Simulation summary

r2SCAN+rVV10 gives Rb3AcPu2Te6 (space group #12) an E_VBM − E_VBM(opposite spin) of 0.75 eV and an energy of the other spin channel's band edge above the conduction band minimum of 1.10 eV. r2SCAN+rVV10 gives C14H28MnN2O12S2 (space group #2) an E_VBM − E_VBM(opposite spin) of 1.27 eV and an energy of the other spin channel's band edge above the conduction band minimum of 0.00 eV. r2SCAN predicts that KCe(NH2)4 (space group #15) has an E_VBM − E_VBM(opposite spin) of 2.58 eV and an energy of the other spin channel's band edge above the conduction band minimum of 0.02 eV. r2SCAN predicts that Ga2GeV12S24 (space group Imm2) has an E_VBM − E_VBM(opposite spin) of 0.24 eV and an energy of the other spin channel's band edge above the conduction band minimum of 0.27 eV. r2SCAN+rVV10 gives C18H28CoN14O2S2 (space group P-1) an E_VBM − E_VBM(opposite spin) of 0.46 eV and an energy of the other spin channel's band edge above the conduction band minimum of 1.54 eV. r2SCAN+rVV10 gives C8H14Cl4CuN4S2 (space group #2) an E_VBM − E_VBM(opposite spin) of 0.01 eV and an energy of the other spin channel's band edge above the conduction band minimum of 2.99 eV. r2SCAN gives Ba5GaRh2O11 (space group #62) an E_VBM − E_VBM(opposite spin) of 0.34 eV and an energy of the other spin channel's band edge above the conduction band minimum of 2.07 eV. r2SCAN+U+rVV10 gives TlWH2Cl8 (space group #2) an E_VBM − E_VBM(opposite spin) of 0.97 eV and an energy of the other spin channel's band edge above the conduction band minimum of 0.56 eV. r2SCAN gives Ca3CePu2N6 (space group C2/m) an E_VBM − E_VBM(opposite spin) of 1.17 eV and an energy of the other spin channel's band edge above the conduction band minimum of 0.33 eV. r2SCAN+U+rVV10 predicts that RbSrCrCl6 (space group #163) has an E_VBM − E_VBM(opposite spin) of 0.20 eV and an energy of the other spin channel's band edge above the conduction band minimum of 1.33 eV. r2SCAN+U gives CaMg30NiO32 (space group #123) an E_VBM − E_VBM(opposite spin) of 0.44 eV and an energy of the other spin channel's band edge above the conduction band minimum of 0.76 eV. r2SCAN+U gives KHg2Np3Cl12 (space group #12) an E_VBM − E_VBM(opposite spin) of 0.20 eV and an energy of the other spin channel's band edge above the conduction band minimum of 0.94 eV. r2SCAN+U gives KNpGeBr6 (space group #163) an E_VBM − E_VBM(opposite spin) of 0.78 eV and an energy of the other spin channel's band edge above the conduction band minimum of 0.56 eV. r2SCAN+U+rVV10 gives Cs3VCl7 (space group P4/mbm) an E_VBM − E_VBM(opposite spin) of 0.02 eV and an energy of the other spin channel's band edge above the conduction band minimum of 0.85 eV. r2SCAN+rVV10 predicts that C10H16CaCuO10 (space group #2) has an E_VBM − E_VBM(opposite spin) of 0.65 eV and an energy of the other spin channel's band edge above the conduction band minimum of 2.12 eV.